With r2SCAN+rVV10, we obtain for Zn3Al2Te6 [C2] a unit cell volume (Z = 2) of 649.4 Å³. Calculations on NiO [F-43m] with PET-OMat-S (machine-learned potential) yield a cell volume (Z = 4) of 97.49 Å³ and a volume per atom of 12.19 Å³. With GFN1-xTB (tight binding), we obtain for PbSi3C2Ge2 [P3m1] a unit cell volume (8 atoms) of 135.9 Å³. With GGA-PBEsol, we obtain for CdNa2Br4 [Cmmm] a volume of the unit cell of 405.4 Å³ and a number of formula units Z of 2. Calculations on FeMnS3 [P21/m] with GGA-PBEsol yield a cell volume V (10 atoms) of 141.4 Å³. Calculations on Co4Rh7RuMo4 [Fmm2] with GGA-PBEsol yield a unit cell volume of 831.4 Å³, a number of atoms in the cell of 64 and a volume per atom of 12.99 Å³. Calculations on Al4CuCo5WTi [Pmmm] with GGA-PBEsol yield a unit cell volume (Z = 1) of 144.9 Å³. With PET-OMat-S (machine-learned potential), we obtain for KWOsO6 [P312] a unit cell volume of 146.2 Å³ and a number of formula units Z of 1. With GGA-PBEsol, we obtain for Mg2GeS4 [P-3m1] a unit cell volume (Z = 2) of 283.1 Å³ and a volume per atom of 20.22 Å³. Calculations on ZnHgSn2S4 [R3m] with GGA-PBEsol yield a conventional cell volume (hexagonal axes) of 631.2 Å³ and a number of formula units Z of 3. With HSE, we obtain for SnPtSe [Pca21] a volume of the unit cell of 247.9 Å³ and a number of atoms in the cell of 12. Calculations on Al2GaPdLa [Imm2] with PET-MAD-S 1.6 (machine-learned potential) yield a cell volume of 201.7 Å³ and a number of atoms in the cell of 10. With PBE+U, we obtain for MoCo6Ba4O16 [Fmm2] a unit-cell volume of 1992 Å³ and a number of atoms in the cell of 108. With r²SCAN, we obtain for BaScCuS3 [Cmcm] a unit-cell volume of 513.8 Å³ and a number of formula units Z of 4. Calculations on Mn3Si [Pm-3n] with r²SCAN (remark: doubtful) yield a conventional cell volume of 90.70 Å³ and a number of atoms in the cell of 8. With vdW-DF-cx, we obtain for Zr2BaSrO6 [Amm2] (remark: doubtful) a unit cell volume of 290.8 Å³ and a number of formula units Z of 2. Calculations on Ba4In8Ge15 [R3] with r2SCAN+rVV10 yield a unit cell volume (hexagonal axes, Z = 6) of 4254 Å³ and a volume per atom of 26.26 Å³. With PET-OMat-S (machine-learned potential), we obtain for Al6Pt4NbTa [I4/mmm] a volume of the unit cell of 375.8 Å³, a number of formula units Z of 2 and a volume per atom of 15.66 Å³. Calculations on Zr4C3 [C2/m] with r²SCAN yield a cell volume V of 210.1 Å³ and a number of atoms in the cell of 14. Calculations on SnCuMgLi [F-43m] with DFT-LDA yield a unit cell volume of 250.3 Å³ and a number of formula units Z of 4. With GGA-PBEsol, we obtain for NaMgSb [P4/nmm] a cell volume of 162.2 Å³, a number of formula units Z of 2 and a volume per atom of 27.03 Å³. Calculations on MgCa5Te6 [C2/m] with GGA-PBEsol yield a volume of the conventional unit cell (Z = 2) of 728.7 Å³ and a volume per atom of 30.36 Å³. Calculations on NiAg4O2F [R-3m] with r²SCAN yield a cell volume (hexagonal axes) of 309.4 Å³, a number of formula units Z of 3 and a volume per atom of 12.89 Å³. Calculations on HfGeO4 [Cmmm] with SevenNet-0 (machine-learned potential) yield a volume of the unit cell of 134.4 Å³ and a number of formula units Z of 2. With r2SCAN+rVV10, we obtain for InBi3Te6 [R3m] a conventional cell volume (hexagonal axes, Z = 3) of 1027 Å³. Calculations on SnSiO4 [F-43m] with GGA-PBEsol yield a unit cell volume of 537.8 Å³, a number of atoms in the cell of 24 and a volume per atom of 22.41 Å³. Calculations on Dy2C3O9 [I213] with r²SCAN yield a conventional cell volume of 752.6 Å³, a number of formula units Z of 4 and a volume per atom of 13.44 Å³. Calculations on In2Al4As5P [Cm] with PET-OMat-S (machine-learned potential) yield a unit-cell volume of 596.3 Å³ and a number of atoms in the cell of 24. Calculations on Pd2PtTeS5 [Cm] with HSE06+D3(BJ) yield a conventional cell volume (18 atoms) of 327.1 Å³. Calculations on SnPtO4 [P2/m] with AM05 yield a unit cell volume of 69.15 Å³, a number of atoms in the cell of 6 and a volume per atom of 11.52 Å³. With r²SCAN, we obtain for RuCr8 [R-3] a cell volume V (hexagonal axes) of 351.0 Å³ and a number of atoms in the cell of 27. With GGA-PBEsol, we obtain for Nb3Si4C7 [R3m] a cell volume (hexagonal axes, Z = 3) of 498.0 Å³.